Computed values

Calculations on AgCl (space group P63/mmc) with DFT-PBE yield a total magnetic moment per formula unit of 0.00 μB. Calculations on Lu6Co6Ni16Al (space group Fm-3m) with DFT-PBEsol yield a total magnetic moment per formula unit of 10.38 μB.